Simulation summary

1. InNb2O6 [C2/m]: r2SCAN meta-GGA elastic stiffness C44 45.5 GPa, elastic stiffness C55 68.2 GPa, elastic stiffness C66 41.8 GPa, elastic stiffness C15 18.4 GPa, elastic stiffness C25 -5.5 GPa, elastic stiffness C35 6.4 GPa
2. La3BeCrS7 [P63, hexagonal]: r2SCAN meta-GGA elastic stiffness C11 107 GPa, elastic stiffness C12 34.9 GPa, elastic stiffness C13 41.8 GPa, elastic stiffness C33 82.0 GPa, elastic stiffness C44 34.6 GPa
3. BaCuGe2 [Cmcm, orthorhombic]: r2SCAN meta-GGA elastic stiffness C11 79.6 GPa, elastic stiffness C12 41.2 GPa, elastic stiffness C13 42.5 GPa, elastic stiffness C22 95.6 GPa, elastic stiffness C23 47.2 GPa, elastic stiffness C33 109 GPa
4. NiFe3V2(PO4)6 [P1, triclinic]: r²SCAN+U elastic stiffness C44 45.3 GPa, elastic stiffness C55 42.9 GPa, elastic stiffness C66 52.9 GPa, elastic stiffness C14 9.3 GPa, elastic stiffness C15 0.9 GPa, elastic stiffness C16 -1.6 GPa
5. AuBi2Sb2 [C2/m, monoclinic]: r²SCAN+rVV10 elastic stiffness C46 9.4 GPa
6. C8H12O8Si [P-421c]: r²SCAN+rVV10 elastic stiffness C11 16.0 GPa, elastic stiffness C12 12.4 GPa, elastic stiffness C13 5.7 GPa, elastic stiffness C33 34.6 GPa, elastic stiffness C44 5.2 GPa, elastic stiffness C66 11.0 GPa
7. Mg2Ag2Sn [P4/mbm, tetragonal]: r2SCAN meta-GGA elastic stiffness C11 73.2 GPa, elastic stiffness C12 60.8 GPa, elastic stiffness C13 58.6 GPa, elastic stiffness C33 71.3 GPa, elastic stiffness C44 31.9 GPa, elastic stiffness C66 18.8 GPa
8. ordered V3W0.5Mo0.5 [Amm2, orthorhombic]: r2SCAN meta-GGA elastic stiffness C11 273 GPa, elastic stiffness C12 133 GPa, elastic stiffness C13 175 GPa, elastic stiffness C22 317 GPa, elastic stiffness C23 119 GPa, elastic stiffness C33 273 GPa
9. Ba2AlS4 [P-1, triclinic]: r²SCAN+rVV10 elastic stiffness C11 78.9 GPa, elastic stiffness C12 29.6 GPa, elastic stiffness C13 21.6 GPa, elastic stiffness C22 51.9 GPa, elastic stiffness C23 33.9 GPa, elastic stiffness C33 79.4 GPa
10. PdCu5Zn4 [C2/m, monoclinic]: r2SCAN meta-GGA elastic stiffness C46 6.4 GPa
11. ordered MgGa0.5Al0.5 [P4/mmm, tetragonal]: r2SCAN meta-GGA elastic stiffness C11 105 GPa, elastic stiffness C12 24.5 GPa, elastic stiffness C13 37.1 GPa, elastic stiffness C33 110 GPa, elastic stiffness C44 31.3 GPa, elastic stiffness C66 33.5 GPa
12. Ba2NdAlO5 [P21]: r2SCAN meta-GGA elastic stiffness C46 -6.8 GPa